Simulation summary

HSE run on KTl2ReCl8 [P2/m] finished: calculated gap of one spin = 1.99 eV
HSE run on Cs3Mo6O38P10 [P-1, triclinic] finished: calculated gap of one spin = 5.01 eV